Calculated properties

Q: What does a learned potential, harmonic, on a structure that the potential relaxed and DFT didn't give for SbSe₂ (space group No. 12)?
A: The lowest Γ-point optical phonon frequency from a machine-learned potential (negative if imaginary) is 24 1/cm, the ML-potential frequency of the top Gamma-point phonon excluding the LO shift is 267 1/cm, the MLIP-predicted frequency of the softest cell-doubling mode (negative for an unstable mode) is 7 1/cm and the maximum phonon frequency (machine-learning potential) is 267 1/cm.

Task: estimate the PET-MAD, harmonic, on a structure that the potential relaxed and DFT didn't result for Ca3SiSe5 (space group P21/m).
Answer: lowest Γ-point optical phonon frequency from a machine-learned potential (negative if imaginary) 28 1/cm, ML-potential frequency of the top Gamma-point phonon excluding the LO shift 462 1/cm, MLIP-predicted frequency of the softest cell-doubling mode (negative for an unstable mode) 21 1/cm, MLIP minimum phonon frequency ω_min (negative if imaginary, otherwise 0) 0 1/cm, maximum phonon frequency (machine-learning potential) 466 1/cm and MLIP-predicted mean phonon wavenumber 170 1/cm

Q: What does PET-MAD, harmonic, on a structure that the potential relaxed and DFT didn't give for ordered BaSn₀.₅Ge₀.₅O₃ (space group No. 19)?
A: The lowest Γ-point optical phonon frequency from a machine-learned potential (negative if imaginary) is 32 1/cm, the ML-potential frequency of the top Gamma-point phonon excluding the LO shift is 771 1/cm, the MLIP-predicted frequency of the softest cell-doubling mode (negative for an unstable mode) is 17 1/cm, the MLIP minimum phonon frequency ω_min (negative if imaginary, otherwise 0) is 0 1/cm, the maximum phonon frequency (machine-learning potential) is 785 1/cm and the MLIP-predicted mean phonon wavenumber is 317 1/cm.